Computed values

Compound; Symmetry; Functional; Result
AlPtPdZr; F-43m; r2SCAN; "number of electrons in occupied 3p states per Al atom 2.4; occupied Al 3p band center relative to the Fermi level -3.60 eV"
AlPdNiSc; F-43m; r2SCAN; "number of electrons in occupied 3p states per Al atom 2.5; occupied Al 3p band center relative to the Fermi level -3.11 eV"
ZnCu2NiLa; Imm2; r2SCAN; "number of electrons in occupied 3d states per Cu atom 9.8; occupied Cu 3d band center relative to the Fermi level -3.15 eV; number of electrons in occupied 3d states per Zn atom 10; occupied Zn 3d band center relative to the Fermi level -7.38 eV"
NbMo3Ga2C2; P3m1; r2SCAN; "number of electrons in occupied 4d states per Nb atom 4.1; occupied Nb 4d band center relative to the Fermi level -3.51 eV; number of electrons in occupied 4d states per Mo atom 5.1; occupied Mo 4d band center relative to the Fermi level -3.53 eV; number of electrons in occupied 4s states per Ga atom 1.1; occupied Ga 4s band center relative to the Fermi level -6.83 eV"
IrMgLaO6; P312; r2SCAN; "number of electrons in occupied 5d states per La atom 1.0; occupied La 5d band center relative to the Fermi level -3.26 eV; number of electrons in occupied 4f states per La atom 0.2; occupied La 4f band center relative to the Fermi level -2.19 eV; number of electrons in occupied 5d states per Ir atom 5.8; occupied Ir 5d band center relative to the Fermi level -5.73 eV"
La3ONTe2; Pnma; r²SCAN+rVV10; "number of electrons in occupied 2p states per N atom 3.8; normalized first moment of the occupied N 2p projected density of states about the VBM -1.24 eV; number of electrons in occupied 5s states per Te atom 1.7; normalized first moment of the occupied Te 5s projected density of states about the VBM -9.87 eV; number of electrons in occupied 5p states per Te atom 4.6; normalized first moment of the occupied Te 5p projected density of states about the VBM -1.46 eV"
CdMnSnCl6; P-31c; r²SCAN+U+rVV10; "number of electrons in occupied 4d states per Cd atom 10; normalized first moment of the occupied Cd 4d projected density of states about the VBM -7.73 eV; number of electrons in occupied 3d states per Mn atom 5.2; normalized first moment of the occupied Mn 3d projected density of states about the VBM -3.22 eV; number of electrons in occupied 5s states per Sn atom 2.0; normalized first moment of the occupied Sn 5s projected density of states about the VBM -4.61 eV"
Fe3P2O11H3; Pbcn; r²SCAN+U; "number of electrons in occupied 2p states per O atom 5.1; normalized first moment of the occupied O 2p projected density of states about the VBM -3.25 eV"
C12H9ClMnN8; P-1; r²SCAN+rVV10; "number of electrons in occupied 3d states per Mn atom 5.2; normalized first moment of the occupied Mn 3d projected density of states about the VBM -2.14 eV; number of electrons in occupied 2p states per C atom 2.6; normalized first moment of the occupied C 2p projected density of states about the VBM -6.17 eV; number of electrons in occupied 2p states per N atom 3.3; normalized first moment of the occupied N 2p projected density of states about the VBM -5.57 eV"
CuMg2Ca; P4/nmm; r2SCAN; "number of electrons in occupied 3d states per Cu atom 9.9; occupied Cu 3d band center relative to the Fermi level -3.03 eV"
Zr5GeBi2; Pbam; r2SCAN; "number of electrons in occupied 6s states per Bi atom 1.5; occupied Bi 6s band center relative to the Fermi level -11.95 eV; number of electrons in occupied 6p states per Bi atom 3.6; occupied Bi 6p band center relative to the Fermi level -3.67 eV"
Ga9Ni2Ba3; Immm; r2SCAN; "number of electrons in occupied 5p states per Ba atom 5.9; occupied Ba 5p band center relative to the Fermi level -13.78 eV; number of electrons in occupied 3d states per Ni atom 8.9; occupied Ni 3d band center relative to the Fermi level -1.80 eV; number of electrons in occupied 4s states per Ga atom 1.2; occupied Ga 4s band center relative to the Fermi level -6.28 eV"